Computed values

According to a learned potential (on structures that it relaxed and DFT didn't), BaPd3 in R-3m (ion: H, by: interstitial, directions: 1) has a MLIP migration barrier of interstitial H along the lowest-energy path of 0.39 eV.